According to MVS, a two-dimensional (2D) nanosheet of FeCuO [P4/nmm, #129] (1L) (remark: not the ground state) has a net magnetic moment of 1.34 μB per atom.
At the LAK level, YMO (YMnO3) [P63cm, #185] shows a formation energy of -3.07 eV per atom.
At the r2SCAN+rVV10 level, N2BrCl [C2/c] shows an electron mass (along [101]) of 4.0 m_e, an electron mass (along b) of 29 m_e and an electron mass (at 27° from a) of 40 m_e.
According to r2SCAN, LiSn(PO4)(OH) [P-1, #2] has a formation energy of -1.98 eV per atom.
According to r2SCAN, Sr5In2Al3Sn [P-6m2] has a states at Fermi level with spin-orbit coupling of 0.39 per eV per atom.
According to TASK, Sc2Al2B3N7 [Imm2] (on the lattice of Ga2Al2B3N7) has a mean electron effective mass of 0.49 electron masses.
According to r2SCAN, elpasolite K2LiAlF6 has a density of 3.15 g/cm³, an energy above competing phases of -34 meV/atom and a cohesive energy of 4.71 eV/atom. When K2LiAlF6 (high-temperature form, P3m1) is measured, the density is 2.998 g/cm³ (single crystal, X-ray density, X-ray diffraction).
At the HSE06 level, Tb(SeO3)F [P21/m] (remark: 4f levels left out) shows a calculated least direct gap of 5.71 eV.